{"formula": "rhombohedral KNaSc2O4", "sg": "R-3m", "xc": "r2SCAN", "magnetic moment [μB per formula unit]": 0.00}
{"formula": "trigonal PrNdF6", "sg": "P321", "xc": "r2SCAN", "remark": "4f moments left out", "total magnetic moment [μB/formula unit]": 0.00}
{"formula": "rhombohedral PbTe2", "sg": "R-3m", "xc": "optB86b-vdW", "total spin moment [μB/formula unit]": 0.00}
{"formula": "orthorhombic HfZrGe2", "sg": "Pmn2_1", "xc": "r2SCAN", "net moment per formula unit [μB]": 0.00}
{"formula": "AcPuPO2", "sg": "Cmcm", "xc": "r2SCAN", "net moment [μB/formula unit]": 0.00}
{"formula": "C15 YIr2", "xc": "PBE", "net magnetic moment [μB per formula unit]": 0.00}
{"formula": "trigonal CdBr2", "sg": "P-3m1", "xc": "r2SCAN+rVV10", "net magnetic moment [μB per formula unit]": 0.00}
{"formula": "monoclinic PbGaF7", "sg": "C2/m", "xc": "r2SCAN+rVV10", "magnetic moment [μB/formula unit]": 0.00}
{"formula": "Na4Cr3NpS8", "sg": "R-3m", "xc": "r2SCAN", "total magnetization per formula unit [Bohr magnetons]": 0.00}
{"formula": "trigonal Fe2Ni", "sg": "P-3m1", "xc": "PBEsol", "total magnetic moment per formula unit [μB]": 5.6}
{"formula": "orthorhombic KInSb4", "sg": "Pnma", "xc": "HSEsol", "total magnetic moment per formula unit [μB]": 0.00}
{"formula": "orthorhombic Ca2Pd2Ga", "sg": "Fdd2", "xc": "r2SCAN", "total spin moment [μB/formula unit]": 0.00}
{"formula": "orthorhombic TiNbTe4", "sg": "Cmcm", "xc": "r2SCAN+D4", "magnetic moment [μB per formula unit]": 0.00}
{"formula": "tetragonal Cd2SeS", "sg": "I4_1/amd", "xc": "r2SCAN+rVV10", "total magnetization per formula unit [Bohr magnetons]": 0.00}
{"formula": "monoclinic Ca2SbTeI5", "sg": "C2/m", "xc": "r2SCAN+rVV10", "total spin moment [μB/formula unit]": 0.00}
{"formula": "monoclinic TlEr2W2O8(AsO4)", "sg": "C2/c", "xc": "PBE0", "remark": "4f moments left out", "magnetic moment per formula unit [μB]": 0.00}
{"formula": "blue vitriol (CuSO4·5H2O)", "xc": "vdW-DF-cx", "total magnetic moment [μB/formula unit]": 1.00}
{"formula": "Mn14FeGa", "sg": "Amm2", "xc": "r2SCAN", "remark": "doubtful; another spin order may be lower", "total spin moment per formula unit [μB]": 28.43}
{"formula": "monoclinic VPt2Al3", "sg": "C2/m", "xc": "r2SCAN", "remark": "the magnetic order is undecided", "magnetic moment [μB per formula unit]": 2.67}
{"formula": "BaZn2O3", "sg": "Immm", "xc": "PBEsol", "net magnetic moment [μB/formula unit]": 0.00}
{"formula": "orthorhombic NaSb3O4I2", "sg": "Amm2", "xc": "r2SCAN", "net moment per formula unit [μB]": 0.00}
{"formula": "YNiZn11", "sg": "C2/m", "xc": "r2SCAN", "total spin moment per formula unit [μB]": 0.00}
{"formula": "rhombohedral NaErSe2", "sg": "R-3m", "xc": "HSE12s", "remark": "other calculations of this phase find no net moment", "magnetic moment [μB per formula unit]": 3.0}
{"formula": "CsSnIF2", "sg": "Cm", "xc": "r2SCAN", "magnetic moment per formula unit [μB]": 0.00}
{"formula": "orthorhombic Fe3Ir4In", "sg": "Pmmm", "xc": "PBE", "remark": "another spin order may be lower", "magnetic moment [μB per formula unit]": 12.28}
{"formula": "GeF4", "sg": "I-43m", "xc": "r2SCAN", "total spin moment per formula unit [μB]": 0.00}
{"formula": "tetragonal Ti3MoN5", "sg": "I-4", "xc": "r2SCAN", "net magnetic moment [μB/formula unit]": 0.00}
{"formula": "Mn2Co3CuNi2", "sg": "Fmmm", "xc": "PBEsol", "remark": "another spin order may be lower", "net magnetic moment [μB per formula unit]": 8.07}
{"formula": "Na3La(BO3)2", "sg": "P21/c", "xc": "HSE06", "net magnetic moment [μB per formula unit]": 0.00}
{"formula": "orthorhombic Ba6SrCuSn8O24", "sg": "Pmm2", "xc": "r2SCANh", "net magnetic moment [μB/formula unit]": 0.00}
{"formula": "HfNb2Te9", "sg": "P21/m", "xc": "vdW-DF-cx", "net magnetic moment [μB per formula unit]": 0.00}
{"formula": "tetragonal IrCo4", "sg": "I4/m", "xc": "SCAN+rVV10", "total spin moment [μB per formula unit]": 8.36}